{"compound": "HgAl3GaSb4Te", "space_group": "Pm", "method": "SevenNet-l3i5 (machine-learned potential)", "volume of the unit cell [Å³]": 625.4, "number of formula units Z": 2}
{"compound": "Hf₂ZrC₃", "space_group": "P-3m1", "method": "PET-OMAD-S (machine-learned potential)", "volume of the unit cell [Å³]": 74.43, "number of atoms in the cell": 6, "volume per atom [Å³]": 12.41}
{"compound": "Zr2PdSi2", "space_group": "Immm", "method": "SevenNet-0 (machine-learned potential)", "volume of the unit cell (10 atoms) [Å³]": 171.7}
{"compound": "TaVO₅", "space_group": "P2₁/m", "method": "CHGNet 0.3.0 (machine-learned potential)", "volume of the unit cell (Z = 2) [Å³]": 187.5, "volume per atom [Å³]": 13.39}
{"compound": "Zn2SSe", "space_group": "P-4m2", "method": "DFT-r2SCAN", "volume of the unit cell (8 atoms) [Å³]": 168.8, "volume per atom [Å³]": 21.10}
{"compound": "Pb3Si3N8", "space_group": "Pm", "method": "PET-MAD-S 1.6 (machine-learned potential)", "volume of the unit cell [Å³]": 193.1, "number of atoms in the cell": 14}
{"compound": "TiSn₃S₅Se₃", "space_group": "R3m", "method": "DFT-PBEsol", "volume of the unit cell (hexagonal axes, 36 atoms) [Å³]": 842.5, "volume per atom [Å³]": 23.40}
{"compound": "GaVSe₄", "space_group": "Cmmm", "method": "DFT-PBEsol", "volume of the unit cell [Å³]": 258.2, "number of formula units Z": 2}
{"compound": "InGaPAs", "space_group": "R3m", "method": "PET-OMAD-S (machine-learned potential)", "volume of the unit cell (hexagonal axes) [Å³]": 289.1, "number of formula units Z": 3}
{"compound": "BaMg₄Tl₂", "space_group": "P4₂/mnm", "method": "DFT-r2SCAN", "volume of the unit cell [Å³]": 387.1, "number of atoms in the cell": 14}
{"compound": "La₃MoAs₅", "space_group": "P6₃/m", "method": "r²SCAN+rVV10", "volume of the unit cell [Å³]": 416.7, "number of formula units Z": 2}
{"compound": "TaTiCN", "space_group": "Pmm2", "method": "r²SCAN-L", "volume of the unit cell (Z = 1) [Å³]": 43.34, "volume per atom [Å³]": 10.84}
{"compound": "Cu2InBSe4", "space_group": "Aem2", "method": "DFT-PBEsol", "remark": "doubtful: it relaxed to a cell whose proportions differ from the given one's by over 8%", "volume of the unit cell (32 atoms) [Å³]": 648.0}
{"compound": "rock-salt cesium bromide", "method": "DFT-PBEsol", "volume of the unit cell (Z = 4) [Å³]": 371.2}
{"compound": "In₂N", "space_group": "P6₃mc", "method": "PET-OMAD-S (machine-learned potential)", "volume of the unit cell (Z = 2) [Å³]": 103.1}
{"compound": "Rb₂SnClI₅", "space_group": "I4mm", "method": "MACE-MPA-0 (machine-learned potential)", "volume of the unit cell (Z = 2) [Å³]": 802.6, "volume per atom [Å³]": 44.59}
{"compound": "C₁₉H₁₁NO₃", "space_group": "P-1", "method": "r²SCAN+rVV10", "volume of the unit cell (68 atoms) [Å³]": 645.3, "volume per atom [Å³]": 9.490}
{"compound": "NaNiH₃", "space_group": "Pm-3m", "method": "DFT-r2SCAN", "volume of the unit cell [Å³]": 38.00, "number of formula units Z": 1, "volume per atom [Å³]": 7.600}
{"compound": "Mg3Sb2", "space_group": "P-3m1", "method": "DFT-r2SCAN", "volume of the unit cell [Å³]": 130.9, "number of formula units Z": 1}
{"compound": "K₃B₅O₈(OH)₂", "space_group": "Fdd2", "method": "DFT-r2SCAN", "volume of the unit cell [Å³]": 2030, "number of atoms in the cell": 160}
{"compound": "RuCoNiGe₆", "space_group": "Imm2", "method": "DFT-r2SCAN", "volume of the unit cell (Z = 2) [Å³]": 279.7}
{"compound": "Sr₃InP₃", "space_group": "Pnma", "method": "r²SCAN+rVV10", "volume of the unit cell [Å³]": 766.4, "number of formula units Z": 4}
{"compound": "MgWN₂", "space_group": "P2₁/m", "method": "r²SCAN+rVV10", "volume of the unit cell (Z = 2) [Å³]": 79.36, "volume per atom [Å³]": 9.920}
{"compound": "YIG garnet", "method": "revPBE+D3", "volume of the unit cell [Å³]": 1891, "number of formula units Z": 8, "volume per atom [Å³]": 11.82}
{"compound": "chalcopyrite magnesium silicon arsenide", "method": "PET-OMAD-S (machine-learned potential)", "volume of the unit cell (16 atoms) [Å³]": 374.0}
{"compound": "KB₃SeO₇", "space_group": "P2₁/c", "method": "DFT-HSE06", "volume of the unit cell [Å³]": 746.9, "number of atoms in the cell": 48}
{"compound": "IrAl₈", "space_group": "I4/mmm", "method": "PET-OMat-S (machine-learned potential)", "volume of the unit cell (Z = 2) [Å³]": 280.5, "volume per atom [Å³]": 15.59}
{"compound": "SrFe₂Ge₂", "space_group": "C2/m", "method": "DFT-r2SCAN", "volume of the unit cell (Z = 2) [Å³]": 186.6}
{"compound": "C15 ZrMo₂", "method": "vdW-DF-cx", "volume of the unit cell (24 atoms) [Å³]": 428.9}
{"compound": "ZrMoCN", "space_group": "P3m1", "method": "PET-OMat-S (machine-learned potential)", "volume of the unit cell (Z = 2) [Å³]": 93.02}
{"compound": "Ti2HfCN2", "space_group": "I4/mmm", "method": "DFT-PBEsol", "volume of the unit cell (Z = 2) [Å³]": 124.3, "volume per atom [Å³]": 10.36}
{"compound": "Ni₁₂Sn₃Te₂", "space_group": "I-4m2", "method": "DFT-r2SCAN", "volume of the unit cell [Å³]": 484.8, "number of formula units Z": 2}